First-principles data

With MACE-MPA-0 (machine-learned potential), we obtain for Hf$_2$NbC$_3$ (space group C2/m, No. 12) a volume of 12.1 Å^3/atom.
Calculations on V$_7$Ge (space group Pm-3, No. 200) with DFT-LDA (remark: doubtful: it includes the strain energy of another functional's geometry) yield a formation enthalpy of -0.20 eV atom⁻¹.
Calculations on LaSeS (space group P4/nmm, No. 129) with r2SCAN meta-GGA yield a mean Bader basin volume V$_{Bader}$ of La of 20.3 Å^3, a mean Bader basin volume V$_{Bader}$ of Se of 24.6 Å^3 and a mean Bader basin volume V$_{Bader}$ of S of 27.8 Å^3.
With r2SCAN with HSE06 band edges, we obtain for a missing Ti atom in Mg$_6$TiO$_8$ (space group Fm-3m, No. 225) (at the chemical potential limit most favorable to the defect) (remark: further charges may be stable) a formation energy in the -3 charge state with the Fermi level at the valence band maximum of 13.32 eV and a formation energy in the -4 charge state with the Fermi level at the valence band maximum of 17.21 eV.
With r2SCAN+rVV10, we obtain for Na$_2$TlSn$_2$Cl$_7$ (space group Imm2, No. 44) a volume of 29.3 Å^3/atom.
With r2SCAN+rVV10 and r2SCAN, we obtain for Sn(SCN)2 (space group P-1) an electron Fröhlich coupling constant of 4.53, an electron polaron binding energy of 105 meV, a Fröhlich polaron coupling constant for holes of 3.65, a hole polaron binding energy of 84 meV and an averaged LO-phonon energy E$_{LO}$ of 22 meV.
Calculations on Tl$_3$OAt (space group P6$_3$/mmc, No. 194) with r2SCAN+rVV10 yield a mean Bader basin volume V$_{Bader}$ of Tl of 29.0 Å^3, a mean Bader basin volume V$_{Bader}$ of O of 13.5 Å^3 and a mean Bader basin volume V$_{Bader}$ of At of 45.4 Å^3.
Calculations on the (100) face of ZrGaSe (space group P4/nmm, No. 129) (9.1 Å thick) with DFT-LDA (remark: doubtful: it includes the strain energy of another functional's geometry) yield a surface energy γ of 1.63 J/m^2.
With r2SCAN+rVV10, we obtain for K$_2$CdHBr$_5$ (space group Cmc2$_1$, No. 36) a computed lowest direct bandgap of 3.30 eV.
Calculations on MgAl$_2$Si$_2$ (space group P-3m1, No. 164) with HSE06 + SOC yield a S$_{undoped}$(300 K) of -18 μV/K, a S$_{undoped}$(600 K) of -29 μV/K and a S$_{undoped}$(900 K) of -40 μV/K.
With r2SCAN+rVV10, we obtain for the (211) surface of CoTe2 (space group Pa-3) a work function Φ of 4.80 eV.
Calculations on Sr$_3$Fe$_2$O$_8$ (space group R-3m, No. 166) with r2SCAN+U yield a Neel temperature of 22 K, a magnetic transition temperature from mean-field theory (MFT) of 40 K, a paramagnetic Curie–Weiss temperature of 6.3 K, a width of the magnon spectrum of 12 meV, a maximum magnon propagation speed of 3.8 km s⁻¹ and a velocity of the slowest spin waves of 0.70 km s⁻¹.
With rVV10, we obtain for Hf incorporated on the Ti sublattice in Ti$_2$PS$_2$ (space group R-3m, No. 166) (on 1 of 14 sublattice sites) a density of states within about 0.4 eV of the Fermi energy of 0.486 states/eV per atom.
With HSE06 hybrid DFT, we obtain for K3CuZn2F9 (space group C2/m) a computed lowest direct bandgap of 4.01 eV.
Calculations on GdNiIn (space group P-62m, No. 189) with r2SCAN meta-GGA yield an electric field gradient V$_{zz}$ at Gd of -2.23 ×10²¹ V/m², a Gd-site field-gradient asymmetry parameter of 0.61, a magnitude of e²qQ/h at the Gd site of 68.6 MHz, a highest Gd NQR frequency of 36.4 MHz, an electric field gradient V$_{zz}$ at In of -2.30 ×10²¹ V/m² and an In-site field-gradient asymmetry parameter of 0.17.
With r2SCAN with HSE06 band edges, we obtain for a Nb$_3$Mo/a-Al$_2$O$_3$ gate stack (remark: a learned potential made the glass; doubtful) a hole injection barrier of 4.535 eV.